DFT results

Within r2SCAN+U, RaFeF$_6$ in C2/m is found to have a V$_{zz}$(Ra) of -14.2 ×10²¹ V/m², a quadrupole asymmetry parameter for radium of 0.69, a V$_{zz}$(Fe) of 8.24 ×10²¹ V/m² and a quadrupole asymmetry parameter for iron of 0.06.
ScFe$_5$Al$_7$ in Imm2 was studied in r2SCAN, where its V$_{zz}$(Sc) equals 0.86 ×10²¹ V/m², its quadrupole asymmetry parameter for scandium equals 0.36, its magnitude of e²qQ/h at the Sc site equals 4.57 MHz and its highest Sc NQR frequency equals 0.966 MHz.
Within r2SCAN+rVV10, Li2PaSnCl8 in P-1 is found to have a V$_{zz}$(Li) of 0.085 ×10²¹ V/m², a quadrupole asymmetry parameter for lithium of 0.39, a magnitude of e²qQ/h at the Li site of 0.083 MHz, a highest Li NQR frequency of 0.042 MHz, a V$_{zz}$(Sn) of -9.43 ×10²¹ V/m² and a quadrupole asymmetry parameter for tin of 0.72.
Ni$_6$Zn$_2$B in Fm$\bar{3}$m was studied in r2SCAN, where its V$_{zz}$(Ni) equals 0.09 ×10²¹ V/m², its quadrupole asymmetry parameter for nickel equals 0.00, its magnitude of e²qQ/h at the Ni site equals 0.341 MHz, its highest Ni NQR frequency equals 0.170 MHz, its V$_{zz}$(Zn) equals 0.00 ×10²¹ V/m² and its V$_{zz}$(B) equals 0.00 ×10²¹ V/m².
LiSnCl$_3$ in R3c was studied in r2SCAN+rVV10, where its V$_{zz}$(Li) equals 0.035 ×10²¹ V/m², its quadrupole asymmetry parameter for lithium equals 0.00, its magnitude of e²qQ/h at the Li site equals 0.034 MHz, its highest Li NQR frequency equals 0.017 MHz, its V$_{zz}$(Sn) equals -12.5 ×10²¹ V/m² and its quadrupole asymmetry parameter for tin equals 0.00.
FePt$_{12}$Sn$_3$ in P4/mmm was studied in r2SCAN, where its V$_{zz}$(Fe) equals -0.50 ×10²¹ V/m².
Within r2SCAN, Hf$_3$RhZn$_2$ in P4/mmm is found to have a V$_{zz}$(Rh) of -6.18 ×10²¹ V/m², a quadrupole asymmetry parameter for rhodium of 0.00, a V$_{zz}$(Zn) of 0.90 ×10²¹ V/m², a quadrupole asymmetry parameter for zinc of 0.00, a magnitude of e²qQ/h at the Zn site of 2.66 MHz and a highest Zn NQR frequency of 0.798 MHz.
AuSbSe in Cm was studied in r2SCAN+rVV10, where its V$_{zz}$(Sb) equals 22.0 ×10²¹ V/m², its quadrupole asymmetry parameter for antimony equals 0.00, its magnitude of e²qQ/h at the Sb site equals 289 MHz, its highest Sb NQR frequency equals 86.6 MHz, its V$_{zz}$(Se) equals 11.7 ×10²¹ V/m² and its quadrupole asymmetry parameter for selenium equals 0.53.